{"formula": "MoP", "sg": "P-6m2, No. 187", "xc": "MS0", "cell volume [Å³]": 28.66, "number of formula units Z": 1, "volume per atom [Å³]": 14.33}
{"formula": "MoV", "sg": "Pm-3m, No. 221", "xc": "PBEsol", "cell volume (2 atoms) [Å³]": 28.04}
{"formula": "LuOs2Al2B", "sg": "P4/mmm", "xc": "PET-OMat-S (machine-learned potential)", "cell volume (6 atoms) [Å³]": 95.18}
{"formula": "MgZnSi2Sb3P", "sg": "P1, No. 1", "xc": "PET-MAD-S 1.6+D3(BJ) (machine-learned potential)", "cell volume (8 atoms) [Å³]": 206.8}
{"formula": "HfZrSi2", "sg": "Amm2", "xc": "r2SCAN", "cell volume [Å³]": 137.8, "number of formula units Z": 2, "volume per atom [Å³]": 17.23}
{"formula": "NbSI2", "sg": "P1, No. 1", "xc": "r2SCAN+rVV10", "cell volume (Z = 6) [Å³]": 744.2}
{"formula": "KIrF6", "sg": "R-3m", "xc": "HSE06", "cell volume (hexagonal axes, 24 atoms) [Å³]": 387.9}
{"formula": "MnFeAl", "sg": "P4/nmm, No. 129", "xc": "HSE06", "remark": "doubtful", "cell volume [Å³]": 85.08, "number of formula units Z": 2}
{"formula": "Ni2AuZn", "sg": "Cmmm", "xc": "vdW-DF3-opt2", "cell volume (Z = 2) [Å³]": 103.7}
{"formula": "CaPbTi2O6", "sg": "Amm2, No. 38", "xc": "PBEsol", "cell volume [Å³]": 247.8, "number of atoms in the cell": 20, "volume per atom [Å³]": 12.39}
{"formula": "V4WMo5", "sg": "P4/mmm, No. 123", "xc": "r2SCAN", "cell volume [Å³]": 146.0, "number of formula units Z": 1}
{"formula": "Mn2Ga3", "sg": "Cmmm, No. 65", "xc": "r2SCAN", "cell volume (10 atoms) [Å³]": 147.2}